## NiTe2 (CdI2 type, P-3m1, 3 atoms per cell)
Lab-measured results
unit-cell volume: 68.38 Å³

## Sr10(PO4)6F2 (hexagonal, P63/m, Z = 1)
Lab-measured results
unit-cell volume: 596.4 Å³

## GeBi6Te10 (trigonal, R-3m, hexagonal axes, Z = 3, 92 K)
Lab-measured results
unit-cell volume: 1671 Å³

## DyPdIn (Fe2P type, P-62m, 9 atoms per cell)
Lab-measured results
unit-cell volume: 190.5 Å³